Within r2SCAN, Al4ZnAu3Ca2 in P-4m2, no. 115 is found to have a states at Fermi level with spin-orbit coupling of 0.40 per eV per atom.
Within r2SCAN+rVV10, TlRbCsSb in Imm2, no. 44 is found to have a states at Fermi level with spin-orbit coupling of 0.07 per eV per atom.
PaNa8O6 in R-3, no. 148 was studied in r2SCAN+rVV10, where its states at Fermi level with spin-orbit coupling equals 0.09 per eV per atom.
Within r2SCAN, Pt8NiMo2 in C2/m, no. 12 is found to have a states at Fermi level with spin-orbit coupling of 0.86 per eV per atom.
Within r2SCAN, GaTa5Ge2 in I4/mcm, no. 140 is found to have a states at Fermi level with spin-orbit coupling of 0.11 per eV per atom.
Within r2SCAN, InIrHo4 in F-43m, no. 216 is found to have a states at Fermi level with spin-orbit coupling of 0.54 per eV per atom.
Within r2SCAN, Ta5Sb in Cmmm, no. 65 is found to have a states at Fermi level with spin-orbit coupling of 0.73 per eV per atom.
Sn7Mg12Sr2 in P-3, no. 147 was studied in r2SCAN, where its states at Fermi level with spin-orbit coupling equals 0.13 per eV per atom.
Hf4NiSi in P4/mcc was studied in r2SCAN, where its states at Fermi level with spin-orbit coupling equals 0.80 per eV per atom and its cohesive energy with spin-orbit coupling equals 6.08 eV/atom.
Within r2SCAN, Ir4CaB4 in P4_2/n, no. 86 is found to have a states at Fermi level with spin-orbit coupling of 0.48 per eV per atom and a cohesive energy with spin-orbit coupling of 6.36 eV/atom.
HfMgB4 in Immm, no. 71 was studied in r2SCAN, where its states at Fermi level with spin-orbit coupling equals 0.19 per eV per atom and its cohesive energy with spin-orbit coupling equals 5.99 eV/atom.
IrRhCo14 in P4/mmm, no. 123 was studied in r2SCAN, where its states at Fermi level with spin-orbit coupling equals 0.72 per eV per atom and its cohesive energy with spin-orbit coupling equals 4.77 eV/atom.
SnCo4Ti in F-43m, no. 216 was studied in r2SCAN, where its states at Fermi level with spin-orbit coupling equals 0.91 per eV per atom.
Within r2SCAN, TiAu4Zn3 in P4/mmm is found to have a states at Fermi level with spin-orbit coupling of 0.47 per eV per atom.
La6Ge3TeSe2 in C2/m, no. 12 was studied in r2SCAN+rVV10, where its states at Fermi level with spin-orbit coupling equals 0.13 per eV per atom.
BiPd3Ca2 in R-3m, no. 166 was studied in r2SCAN, where its states at Fermi level with spin-orbit coupling equals 0.39 per eV per atom.